Simulation summary

Q: What does PBEsol+DMFT give for RhSn2 (Fm-3m, no. 225) (+1% isotropic strain within the (001) plane)?
A: The Sommerfeld constant is 2.742 mJ/(mol K²).

Q: What does PBEsol+DMFT give for TiCo2Ge (Fm-3m, no. 225) (same cell size and shape as TiCo2Si)?
A: The Sommerfeld constant is 22.156 mJ/(mol K²).

Q: What does PBEsol+DMFT give for Ni3Li (Pmm2)?
A: The Sommerfeld constant is 43.88 mJ/(mol K²).

Q: What does PBEsol+DMFT give for Re2Co3Zn (P-3m1, no. 164)?
A: The Sommerfeld constant is 59.442 mJ/(mol K²).

Q: What does PBEsol+DMFT give for Y10FeNiTe8 (P4/m)?
A: The Sommerfeld constant is 44.38 mJ/(mol K²).

Q: What does PBEsol+DMFT give for CoRh2Se4 (Fd-3m, no. 227)?
A: The Sommerfeld constant is 11.333 mJ/(mol K²).

Task: estimate the PBEsol+DMFT result for TaMoZnPt (Pmmm, no. 47).
Answer: Sommerfeld constant 8.164 mJ/(mol K²)

Task: estimate the PBEsol+DMFT result for IrCo5Ni4 (P3m1, no. 156).
Answer: Sommerfeld constant 123.4 mJ/(mol K²)

Task: estimate the PBEsol+DMFT result for Pt2NiZn(100) surface (I4/mmm, no. 139) (7.8 Å thick).
Answer: Sommerfeld constant 26.636 mJ/(mol K²)

Q: What does PBEsol+DMFT give for Ni6InO8 (Fm-3m, no. 225)?
A: The Sommerfeld constant is 101.53 mJ/(mol K²).

Task: estimate the PBEsol+DMFT result for Co2NiIn3 (P4/mmm).
Answer: Sommerfeld constant 23.646 mJ/(mol K²)

Task: estimate the PBEsol+DMFT result for VPdAl2 (P4/mmm, no. 123).
Answer: Sommerfeld constant 16.792 mJ/(mol K²)